Simulation summary

* ordered Ba1.5Sr0.5Sn in Ibam: r2SCAN with spin–orbit coupling (remark: The undoped crystal's own electrons and holes change the coefficient by 10 μV/K or more up to 10¹⁸ per cm³ at 300 K, up to 10¹⁹ at 600 K and up to 10²⁰ at 900 K, and the second set's often at heavier doping and lower temperature too. Those values hang on the gap, and on giving electrons and holes the same relaxation time. r2SCAN usually makes a gap too narrow) σcc/τ at zero doping and T = 300 K 0.062 ×10¹⁸ per Ω m s, σcc/τ at zero doping and T = 600 K 0.66 ×10¹⁸ per Ω m s, σcc/τ at zero doping and T = 900 K 2.2 ×10¹⁸ per Ω m s
* IrBiP in P21/c: HSE06 with spin–orbit coupling intrinsic σ/τ at 300 K 0.00065 ×10¹⁸ per Ω m s, intrinsic σ/τ at 600 K 0.13 ×10¹⁸ per Ω m s, intrinsic σ/τ at 900 K 0.93 ×10¹⁸ per Ω m s
* BaSrSn in Pnma: r2SCAN with spin–orbit coupling (remark: The undoped crystal's own electrons and holes change the coefficient by 10 μV/K or more up to 10¹⁹ per cm³ at 600 K and up to 10²⁰ at 900 K, and the second set's often at heavier doping and lower temperature too. Those values, of which some even have their sign reversed, hang on the gap, and on giving electrons and holes the same relaxation time. r2SCAN usually makes a gap too narrow. HSE06 gives these bands a gap of 0.33 eV) σcc/τ at zero doping and T = 300 K 0.0039 ×10¹⁸ per Ω m s, σcc/τ at zero doping and T = 600 K 0.23 ×10¹⁸ per Ω m s, σcc/τ at zero doping and T = 900 K 1.1 ×10¹⁸ per Ω m s
* anti-K2NiF4-type Ba4Bi2O: HSE06 with spin–orbit coupling undoped electrical conductivity over relaxation time along the a axis at 300 K 0.00016 ×10¹⁸ per Ω m s, undoped electrical conductivity over relaxation time along the a axis at 600 K 0.042 ×10¹⁸ per Ω m s, undoped electrical conductivity over relaxation time along the a axis at 900 K 0.33 ×10¹⁸ per Ω m s, σcc/τ at zero doping and T = 300 K 1.5e-05 ×10¹⁸ per Ω m s, σcc/τ at zero doping and T = 600 K 0.0044 ×10¹⁸ per Ω m s, σcc/τ at zero doping and T = 900 K 0.040 ×10¹⁸ per Ω m s
* ZnAl2B28 in P1: HSE06 with spin–orbit coupling intrinsic σ/τ at 600 K 4e-05 ×10¹⁸ per Ω m s, intrinsic σ/τ at 900 K 0.0039 ×10¹⁸ per Ω m s
* BaTe2 in Pnma: r2SCAN with spin–orbit coupling (remark: The undoped crystal's own electrons and holes change the coefficient by 10 μV/K or more up to 10¹⁸ per cm³ at 600 K and up to 10¹⁹ at 900 K, and the second set's often at heavier doping and lower temperature too. Those values, of which some even have their sign reversed, hang on the gap, and on giving electrons and holes the same relaxation time. r2SCAN usually makes a gap too narrow. HSE06 gives these bands a gap of 0.76 eV) undoped electrical conductivity over relaxation time along the a axis at 300 K 3.6e-05 ×10¹⁸ per Ω m s, undoped electrical conductivity over relaxation time along the a axis at 600 K 0.026 ×10¹⁸ per Ω m s, undoped electrical conductivity over relaxation time along the a axis at 900 K 0.25 ×10¹⁸ per Ω m s, relaxation-time-normalized electrical conductivity of the undoped crystal parallel to the b axis at 300 K 0.00012 ×10¹⁸ per Ω m s, relaxation-time-normalized electrical conductivity of the undoped crystal parallel to the b axis at 600 K 0.084 ×10¹⁸ per Ω m s, relaxation-time-normalized electrical conductivity of the undoped crystal parallel to the b axis at 900 K 0.88 ×10¹⁸ per Ω m s
* LaY2In3Te6 in C2/m: HSE06 with spin–orbit coupling σ3/τ (undoped, 300 K) 0.0092 ×10¹⁸ per Ω m s, σ3/τ (undoped, 600 K) 0.36 ×10¹⁸ per Ω m s, σ3/τ (undoped, 900 K) 1.5 ×10¹⁸ per Ω m s
* ordered MgHf0.5Zr0.5N2 in P2/m: r2SCAN with spin–orbit coupling intrinsic σ/τ at 900 K 0.0016 ×10¹⁸ per Ω m s
* HgBeSe2 in I-42d: r2SCAN with spin–orbit coupling intrinsic σ/τ at 900 K 0.0016 ×10¹⁸ per Ω m s
* As2Se2S in C2/m: HSE06 with spin–orbit coupling σ/τ in the direction of maximum conductivity at zero doping and T = 600 K 0.00055 ×10¹⁸ per Ω m s, σ/τ in the direction of maximum conductivity at zero doping and T = 900 K 0.034 ×10¹⁸ per Ω m s, second-highest principal conductivity over scattering time at 600 K without doping 0.00029 ×10¹⁸ per Ω m s, second-highest principal conductivity over scattering time at 900 K without doping 0.015 ×10¹⁸ per Ω m s, σ3/τ (undoped, 600 K) 3.8e-05 ×10¹⁸ per Ω m s, σ3/τ (undoped, 900 K) 0.0026 ×10¹⁸ per Ω m s
* BaAu2SnSe3S in P1: r2SCAN with spin–orbit coupling (remark: The undoped crystal's own electrons and holes change the coefficient by 10 μV/K or more up to 10¹⁸ per cm³ at 900 K, and the second set's often at heavier doping and lower temperature too. Those values hang on the gap, and on giving electrons and holes the same relaxation time. r2SCAN usually makes a gap too narrow. HSE06 gives these bands a gap of 1.29 eV) intrinsic σ/τ at 600 K 0.00068 ×10¹⁸ per Ω m s, intrinsic σ/τ at 900 K 0.023 ×10¹⁸ per Ω m s
* trisilver phosphate (Ag3PO4) in I-42m: r2SCAN with spin–orbit coupling (remark: The undoped crystal's own electrons and holes change the coefficient by 10 μV/K or more up to 10¹⁹ per cm³ at 600 K and up to 10²⁰ at 900 K, and the second set's often at heavier doping and lower temperature too. Those values, of which some even have their sign reversed, hang on the gap, and on giving electrons and holes the same relaxation time. r2SCAN usually makes a gap too narrow. HSE06 gives these bands a gap of 1.64 eV) intrinsic σ/τ at 300 K 0.00082 ×10¹⁸ per Ω m s, intrinsic σ/τ at 600 K 0.14 ×10¹⁸ per Ω m s, intrinsic σ/τ at 900 K 0.95 ×10¹⁸ per Ω m s